Computed values

Q: What does HISS give for FeReAu2Ga4 (P2/m) (2 + 2 superlattice)?
A: The theoretical electronic band gap is 0.00 eV.

Q: What does r²SCAN shifted to the HSE06 gap give for Ba$_2$Ag$_2$F$_7$ (C2/m)?
A: The theoretical absorption onset relative to the band gap is 0.01 eV and the energy at which direct absorption first reaches 10 per micrometre is 0.91 eV.

Task: estimate the DFT-r2SCAN result for Y$_3$Ag$_4$Si$_4$ (Immm).
Answer: ε$_2$^inter(3 eV) 11 and ε$_2$^inter(5 eV) 9.3

Q: What does rVV10 give for SbRh3 (Pm-3m)?
A: The wavenumber of the lowest-lying optical phonon at the Brillouin zone centre (negative if imaginary) is 110.5 cm⁻¹.

Task: estimate the r²SCAN+rVV10 with HSE06 band edges result for a strontium-on-zinc antisite (SrZn) in SrZn$_2$Sb$_2$ (P$\bar{3}$m1) (in the growth that favours it most).
Answer: ΔE$_f$(q = 0) with the Fermi energy at the VBM 1.70 eV

Task: estimate the r²SCAN+SOC result for electrons in Ag2SnSiTe4 (Fmm2) (remark: The undoped crystal's own electrons and holes change the coefficient by 10 μV/K or more up to 10¹⁸ per cm³ at 600 K and up to 10¹⁹ at 900 K, and the second set's often at heavier doping and lower temperature too. Those values hang on the gap, and on giving electrons and holes the same relaxation time. r2SCAN usually makes a gap too narrow. HSE06 gives these bands a gap of 0.70 eV).
Answer: thermopower S with 1e+18 carriers/cm³ at 600 K -313 μV K⁻¹, thermopower S with 1e+19 carriers/cm³ at 600 K -224 μV K⁻¹, thermopower S with 1e+20 carriers/cm³ at 600 K -123 μV K⁻¹ and thermopower S with 1e+21 carriers/cm³ at 600 K -102 μV K⁻¹

Q: What does DFT-r2SCAN give for Mn$_3$FeTe$_6$ (R3)?
A: The bulk modulus K is 46 GPa.

Task: estimate the DFT-r2SCAN result for CaRu$_2$As$_2$ (I4/mmm).
Answer: maximum phonon frequency 288 cm⁻¹, average phonon frequency 182 cm⁻¹, Debye temperature from the mean phonon frequency 349 K, widest gap in the phonon density of states 23 cm⁻¹, zero-point vibrational energy 33.9 meV atom⁻¹ and c$_V$(298 K) 0.296 J/g·K

Q: What does DD-RSH-CAM give for an oxygen vacancy (VO) in KAu(IO$_3$)$_4$ (C2) (site 4c at 0.03 0.43 0.2) (remark: further charges may be stable)?
A: The (2+/0) level relative to the valence band maximum is 2.55 eV and the (2+/0) level's depth below the conduction band minimum is 2.51 eV.

Q: What does r²SCAN+SOC give for MnSb$_2$O$_6$ (P$\bar{3}$1m)?
A: The MAE/V is -0.15 MJ/m³ and the anisotropy energy E$_{ani}$ is -0.11 meV per magnetic atom.

Q: What does DFT-r2SCAN give for BaMgPt (Pnma)?
A: The real relative permittivity (n² − k²) at 633 nm is -5.9 and the imaginary relative permittivity (2nk) at 633 nm is 11.

Q: What does DFT-PBEsol give for Cs$_5$AuO$_2$Se (P4/mmm) (remark: doubtful)?
A: The average high-frequency dielectric constant is 3.718 and the mean long-wavelength refractive index is 1.928.